Calculated properties

compound, symmetry, case, theory, remark, result
Ag2HgSnSe4, Pmn21, Sn on Hg's site, r2SCAN+rVV10 with HSE06 band edges, further charges may be stable, double donor level (2+/+) above Ev 0.33 eV; double donor level (2+/+) below Ec 0.10 eV
a-Sc–O (40 at.% Sc and 60 at.% O), -, "interstitial hydrogen atom (H_i), mean of the individual site values", r²SCAN, the same calculation in HSE06 failed its lab check; a learned potential made the glass, donor level (+/0) above Ev 4.07 eV; acceptor level (0/-) above Ev 1.72 eV; transition level (+/-) above Ev 2.90 eV
orthorhombic MgCaSrSbAs, "Cmc21, no. 36", magnesium-site nickel (NiMg), HSE, -, acceptor level (0/-) above Ev 0.62 eV; acceptor level (0/-) below Ec 0.94 eV
cubic TaYBa2O6, -, tantalum monovacancy (VTa), HSE, "The perfect crystal gains by a distortion that a defect or a carrier set off in another calculation, so it is probably unstable at 0 K, and these numbers are for the undistorted form", triple donor level (3+/2+) above Ev 1.11 eV; triple donor level (3+/2+) below Ec 3.85 eV; transition level (2+/-) above Ev 1.53 eV; transition level (2+/-) below Ec 3.43 eV
monoclinic WScN3, "P21/m, no. 11", nitrogen self-interstitial (N_i), HSE, further charges may be stable, transition level (3+/+) above Ev 1.01 eV; transition level (3+/+) below Ec 1.58 eV; donor level (+/0) above Ev 1.58 eV; donor level (+/0) below Ec 1.00 eV; acceptor level (0/-) above Ev 2.36 eV; acceptor level (0/-) below Ec 0.22 eV
cubic GaLiK2F6, "Fm-3m, no. 225", interstitial hydrogen atom (H_i), r2SCAN with HSE06 band edges, -, transition level (+/-) above Ev 6.43 eV; transition level (+/-) below Ec 2.60 eV
tetragonal BeCdS2, "I-42d, no. 122", cadmium antisite on the sulfur site (CdS), r2SCAN with HSE06 band edges, -, double donor level (2+/+) above Ev 2.19 eV; double donor level (2+/+) below Ec 1.34 eV; donor level (+/0) above Ev 2.52 eV; donor level (+/0) below Ec 1.01 eV; acceptor level (0/-) above Ev 3.26 eV; acceptor level (0/-) below Ec 0.27 eV
rhombohedral Ga4CdSb4Se, "R3m, no. 160", cadmium monovacancy (VCd), HSE, -, acceptor level (0/-) above Ev 0.03 eV; acceptor level (0/-) below Ec 0.77 eV; double acceptor level (-/2-) above Ev 0.11 eV; double acceptor level (-/2-) below Ec 0.69 eV